First-principles data

According to r2SCAN+rVV10, Na3SrEu2Bi3 [Amm2] has a sizes of spin moments (with spin-orbit coupling, Eu) of 6.95 μB. According to MACE-MPA-0 (machine-learned potential), RbTlS [R3m] has a volume of 36.1 Å³ per atom.